DFT results

When Na2Cu2CrTe4 (C2/m) is calculated with DFT-r2SCAN, the DOS at the Fermi level (SOC included) is 0.28 per eV per atom.
When tetragonal BaIn$_3$Pt (I4mm, #107) is calculated with DFT-r2SCAN, the DOS at the Fermi level (SOC included) is 0.49 per eV per atom.
We ran DFT-r2SCAN on tetragonal AuCa$_5$Pb$_4$ (P4/mmm, #123) and found that its DOS at the Fermi level (SOC included) is 0.37 per eV per atom.
We ran DFT-r2SCAN on monoclinic InPt$_5$ (C2/m, #12) and found that its DOS at the Fermi level (SOC included) is 0.86 per eV per atom.
When tetragonal Ir$_5$Ru$_3$ (I$\bar{4}$m2, #119) is calculated with DFT-r2SCAN, the DOS at the Fermi level (SOC included) is 0.90 per eV per atom and the cohesive energy E$_c$ including the spin-orbit interaction is 6.32 eV atom⁻¹.
When cubic IrTiVW (F$\bar{4}$3m, #216) is calculated with DFT-r2SCAN, the DOS at the Fermi level (SOC included) is 0.10 per eV per atom and the cohesive energy E$_c$ including the spin-orbit interaction is 6.29 eV atom⁻¹.
We ran r²SCAN+rVV10 on orthorhombic ClCs$_2$Te (Cmcm, #63) and found that its DOS at the Fermi level (SOC included) is 0.12 per eV per atom.
We ran DFT-r2SCAN on BaAu2ZnGa (I-4m2) and found that its DOS at the Fermi level (SOC included) is 0.42 per eV per atom.
When rhombohedral NbTe$_2$ (R$\bar{3}$m, #166) is calculated with r²SCAN+rVV10, the DOS at the Fermi level (SOC included) is 0.44 per eV per atom.
We ran DFT-r2SCAN on Hf4InSnN2 (P-6m2) and found that its DOS at the Fermi level (SOC included) is 0.37 per eV per atom.
We ran DFT-r2SCAN on tetragonal Hf$_2$Rh$_3$Sc (P4/mmm, #123) and found that its DOS at the Fermi level (SOC included) is 0.80 per eV per atom and its cohesive energy E$_c$ including the spin-orbit interaction is 6.26 eV atom⁻¹.
We ran DFT-r2SCAN on PdAu4In2 (Cmmm) and found that its DOS at the Fermi level (SOC included) is 0.37 per eV per atom.
When trigonal Ca$_3$P$_2$Pd$_4$Sn$_2$ (P$\bar{3}$m1, #164) is calculated with DFT-r2SCAN, the DOS at the Fermi level (SOC included) is 0.23 per eV per atom.
When cubic Hf$_3$In (Pm$\bar{3}$m, #221) is calculated with DFT-r2SCAN, the DOS at the Fermi level (SOC included) is 0.75 per eV per atom.
When tetragonal In$_2$PdPt (P4/mmm, #123) is calculated with DFT-r2SCAN, the DOS at the Fermi level (SOC included) is 0.32 per eV per atom.
When cubic perovskite Cl$_3$CsHg is calculated with r²SCAN+rVV10, the DOS at the Fermi level (SOC included) is 0.04 per eV per atom.
When monoclinic NiSeTe$_2$Y$_4$ (P2/m, #10) is calculated with r²SCAN+rVV10, the DOS at the Fermi level (SOC included) is 0.51 per eV per atom.
When CaIr3Si2 (P6/mmm) is calculated with DFT-r2SCAN, the DOS at the Fermi level (SOC included) is 0.30 per eV per atom and the cohesive energy E$_c$ including the spin-orbit interaction is 5.92 eV atom⁻¹.
When tetragonal CuIn$_5$Pu (P4/mmm, #123) is calculated with DFT-r2SCAN, the DOS at the Fermi level (SOC included) is 0.68 per eV per atom.
When monoclinic Ca$_8$PdPt$_2$ (Cm, #8) is calculated with DFT-r2SCAN, the DOS at the Fermi level (SOC included) is 0.44 per eV per atom.
We ran r²SCAN+rVV10 on monoclinic PaS$_6$Tl$_3$Y$_2$ (C2/m, #12) and found that its DOS at the Fermi level (SOC included) is 0.47 per eV per atom.
We ran r²SCAN+rVV10 on monoclinic Mn$_2$SbSe$_6$Tl$_2$ (C2/m, #12) and found that its DOS at the Fermi level (SOC included) is 0.37 per eV per atom.
We ran r²SCAN+rVV10 on orthorhombic AgBa$_2$Bi$_3$ (Pmm2, #25) and found that its DOS at the Fermi level (SOC included) is 0.37 per eV per atom.
When triclinic Mn$_3$S$_5$Tl (P$\bar{1}$, #2) is calculated with DFT-r2SCAN, the DOS at the Fermi level (SOC included) is 0.13 per eV per atom.